Simulation summary

Within a search for surface states (r2SCAN), BeCd₂O₃ in Cmc2₁, #36 (remark: may differ on a face or cut of like energy) is found to have a calculated extension of empty surface states into the gap from the conduction band edge of 0.00 eV, a calculated band gap narrowing due to occupied surface states of 0.04 eV and a calculated part of the energy gap E_g taken up by surface states of 0.04 eV.